DFT results

Q: What does r²SCAN give for the francium rhenium fluoride FrReF₈ (P4/nmm, tetragonal)?
A: The cell volume V (Z = 2) is 331.6 Å³ and the volume per atom is 16.58 Å³.

Q: What does rigid-ion Morse (force field) give for Sr₂GeO₄ (P2₁/m, monoclinic)?
A: The cell volume V (14 atoms) is 235.0 Å³.

Q: What does PET-OMat-S (machine-learned potential) give for GaIn6Sb2As5 (R3m)?
A: The cell volume V (hexagonal axes, 42 atoms) is 1293 Å³.

Task: estimate the r²SCAN result for intermetallic Cu₅AgZn₆ (Cmmm, orthorhombic).
Answer: cell volume V 311.8 Å³, number of atoms in the cell 24 and volume per atom 12.99 Å³

Q: What does r2SCAN+rVV10 give for Tl2AgHg2Br8 (C2/m)?
A: The cell volume V is 783.4 Å³ and the number of formula units Z is 2.

Task: estimate the r²SCAN result for intermetallic Cu₂Ag₂Al (I4/mmm, tetragonal).
Answer: cell volume V (Z = 2) 143.5 Å³

Q: What does OFR2 give for intermetallic CaAgGa₃ (I4̄m2, tetragonal)?
A: The cell volume V (Z = 2) is 193.4 Å³ and the volume per atom is 19.34 Å³.

Task: estimate the HSE result for intermetallic Ni₂RhAl₄ (R3̄m, rhombohedral).
Answer: cell volume V (hexagonal axes) 281.8 Å³ and number of atoms in the cell 21

Task: estimate the r2SCAN+U result for the lithium manganese vanadium oxide Li₂MnVO₄ (Pc, monoclinic).
Answer: cell volume V 147.0 Å³ and number of atoms in the cell 16

Q: What does r2SCAN+U give for FeCrVO7 (P-1)?
A: The cell volume V (Z = 2) is 275.4 Å³.

Task: estimate the SevenNet-l3i5+D3(BJ) (machine-learned potential) result for ZrSi₃O₈ (P3m1, trigonal).
Answer: cell volume V 241.8 Å³, number of atoms in the cell 12 and volume per atom 20.15 Å³

Q: What does GGA-PBEsol give for CuSO4 (I-4)?
A: The cell volume V (12 atoms) is 155.5 Å³ and the volume per atom is 12.96 Å³.

Q: What does r²SCAN give for Ac4Cu3GaO12 (Im-3m)?
A: The cell volume V (Z = 2) is 483.6 Å³.

Task: estimate the r2SCAN+rVV10 result for the niobium copper gold arsenide NbCuAu₃As₃ (P6̄m2, hexagonal).
Answer: cell volume V (Z = 1) 144.8 Å³

Task: estimate the PET-OMAD-S (machine-learned potential) result for BAlPSb (P4̄m2, tetragonal).
Answer: cell volume V 151.1 Å³ and number of atoms in the cell 8

Q: What does r²SCAN give for intermetallic CeThPt₂Sn₂ (P4̄m2, tetragonal)?
A: The cell volume V (6 atoms) is 153.5 Å³ and the volume per atom is 25.59 Å³.